Calculated properties

Q: What does r2SCAN meta-GGA give for Cu3Sb with Fe on 2 of 18 Cu sites?
A: The ΔV/V on formation from the elements is -12.02 %, the enthalpy of formation is 0.1286 eV/atom and the energy relative to the lowest-energy decomposition products is 0.1286 eV/atom.

Task: estimate the r2SCAN meta-GGA result for PdPb2.
Answer: ΔV/V on formation from the elements -8.22 %, enthalpy of formation -64.2 kJ/mol and energy relative to the lowest-energy decomposition products -17.7 kJ/mol

Task: estimate the r2SCAN meta-GGA result for Ni3Al4 with 2/24 of the Ni sublattice occupied by Cu and 13/32 of the Al sublattice by Bi (remark: it fails the test of stability).
Answer: ΔV/V on formation from the elements -7.66 %, enthalpy of formation -0.221 eV/atom and energy relative to the lowest-energy decomposition products 0.25 eV/atom

Q: What does r2SCAN meta-GGA give for Ni3Ga4 in which tin replaces 13 of 32 gallium atoms (remark: it fails the test of stability)?
A: The ΔV/V on formation from the elements is -14.8 %, the enthalpy of formation is -0.225 eV/atom and the energy relative to the lowest-energy decomposition products is 0.12 eV/atom.

Q: What does r2SCAN meta-GGA give for Pd2In?
A: The ΔV/V on formation from the elements is -11.69 %, the enthalpy of formation is -166.74 kJ/mol, the energy relative to the lowest-energy decomposition products is -3.78 kJ/mol, the tensile modulus is 103.900 GPa, the bulk modulus (K) is 145.9 GPa and the G is 37.6 GPa.

Task: estimate the r2SCAN meta-GGA result for solid AuSn.
Answer: ΔV/V on formation from the elements 2.07 %, enthalpy of formation -37.20 kJ/mol and energy relative to the lowest-energy decomposition products -12.40 kJ/mol

Task: estimate the r2SCAN meta-GGA result for Cu10Sn3 in which zinc replaces 3 of 6 tin atoms (remark: it fails the test of stability).
Answer: ΔV/V on formation from the elements -4.58 %, enthalpy of formation -0.0135 eV/atom and energy relative to the lowest-energy decomposition products 0.0234 eV/atom

Task: estimate the r2SCAN meta-GGA result for Ni13In9 with Fe on 5 of 13 Ni sites and Pb on 2 of 9 In sites (remark: it fails the test of stability).
Answer: ΔV/V on formation from the elements -12.45 %, enthalpy of formation 0.0506 eV/atom and energy relative to the lowest-energy decomposition products 0.2017 eV/atom

Task: estimate the r2SCAN meta-GGA result for Au3In with Ga on 2 of 6 In sites.
Answer: ΔV/V on formation from the elements -5.30 %, enthalpy of formation -0.111 eV/atom and energy relative to the lowest-energy decomposition products 0.021 eV/atom

Q: What does r2SCAN meta-GGA give for PdAl2 with 3/7 of the Pd sublattice occupied by Ag and 1/14 of the Al sublattice by Bi?
A: The ΔV/V on formation from the elements is 8.76 %, the enthalpy of formation is -0.324 eV/atom and the energy relative to the lowest-energy decomposition products is 0.069 eV/atom.

Q: What does r2SCAN meta-GGA give for Pd7Ga3 with Ni on 7 of 14 Pd sites and Bi on 3 of 6 Ga sites (remark: it fails the test of stability)?
A: The ΔV/V on formation from the elements is -14.9 %, the enthalpy of formation is -0.155 eV/atom and the energy relative to the lowest-energy decomposition products is 0.19 eV/atom.

Task: estimate the r2SCAN meta-GGA result for Co2Zn11 in which nickel replaces 2 of 4 cobalt atoms.
Answer: ΔV/V on formation from the elements -4.79 %, enthalpy of formation -0.1229 eV/atom and energy relative to the lowest-energy decomposition products -0.0045 eV/atom

Task: estimate the r2SCAN meta-GGA result for AuIn2 with 1/7 of the Au sublattice occupied by Cu and 1/14 of the In sublattice by Zn.
Answer: ΔV/V on formation from the elements 1.22 %, enthalpy of formation -0.262 eV/atom and energy relative to the lowest-energy decomposition products 0.016 eV/atom

Task: estimate the r2SCAN meta-GGA result for AgIn with Pt on 4 of 10 Ag sites and Ga on 4 of 10 In sites (remark: it fails the test of stability).
Answer: ΔV/V on formation from the elements -4.32 %, enthalpy of formation -0.256 eV/atom and energy relative to the lowest-energy decomposition products 0.13 eV/atom

Task: estimate the r2SCAN meta-GGA result for Pd5Al3 with 6/20 of the Pd sublattice occupied by Au and 4/12 of the Al sublattice by Sn.
Answer: ΔV/V on formation from the elements -7.97 %, enthalpy of formation -0.600 eV/atom and energy relative to the lowest-energy decomposition products 0.051 eV/atom

Task: estimate the r2SCAN meta-GGA result for solid NiSb2.
Answer: ΔV/V on formation from the elements -14.0 %, enthalpy of formation -56.4 kJ/mol, energy relative to the lowest-energy decomposition products -6.6 kJ/mol, tensile modulus 124 GPa, bulk modulus (K) 96 GPa and G 48 GPa

Task: estimate the r2SCAN meta-GGA result for Ag3Sn with Ni on 4 of 18 Ag sites (remark: it fails the test of stability).
Answer: ΔV/V on formation from the elements -7.32 %, enthalpy of formation 0.00485 eV/atom and energy relative to the lowest-energy decomposition products 0.102 eV/atom

Task: estimate the r2SCAN meta-GGA result for Ag9In4 in which gallium replaces 8 of 16 indium atoms.
Answer: ΔV/V on formation from the elements -5.50 %, enthalpy of formation -0.0209 eV/atom and energy relative to the lowest-energy decomposition products 0.012 eV/atom

Task: estimate the r2SCAN meta-GGA result for Ni2Zn11 in which iron replaces 2 of 4 nickel atoms.
Answer: ΔV/V on formation from the elements -3.67 %, enthalpy of formation -0.0852 eV/atom and energy relative to the lowest-energy decomposition products 0.0027 eV/atom

Q: What does r2SCAN meta-GGA give for Ni2In with 6/16 of the Ni sublattice occupied by Cu and 2/8 of the In sublattice by Bi (remark: it fails the test of stability)?
A: The ΔV/V on formation from the elements is -14.72 %, the enthalpy of formation is 0.0403 eV/atom and the energy relative to the lowest-energy decomposition products is 0.1515 eV/atom.

Q: What does r2SCAN meta-GGA give for CuBi in which antimony replaces 6 of 12 bismuth atoms?
A: The ΔV/V on formation from the elements is -3.88 %, the enthalpy of formation is 0.0544 eV/atom and the energy relative to the lowest-energy decomposition products is 0.055 eV/atom.

Q: What does r2SCAN meta-GGA give for NiIn with 5/12 of the Ni sublattice occupied by Zn and 1/12 of the In sublattice by Al (remark: it fails the test of stability)?
A: The ΔV/V on formation from the elements is -3.95 %, the enthalpy of formation is -0.166 eV/atom and the energy relative to the lowest-energy decomposition products is 0.059 eV/atom.

Task: estimate the r2SCAN meta-GGA result for Pt2Al3 in which gallium replaces 3 of 12 aluminum atoms.
Answer: ΔV/V on formation from the elements -0.900 %, enthalpy of formation -0.976 eV/atom and energy relative to the lowest-energy decomposition products 0.0085 eV/atom

Q: What does r2SCAN meta-GGA give for Ni3Sn2 in which bismuth replaces 1 of 8 tin atoms?
A: The ΔV/V on formation from the elements is -15.38 %, the enthalpy of formation is -0.2116 eV/atom and the energy relative to the lowest-energy decomposition products is 0.0209 eV/atom.